Calculated properties

- Ga3NAsSb(100) surface in Imm2, No. 44, 5.6 Å thick film: PBEsol surface formation energy 0.59 J/m²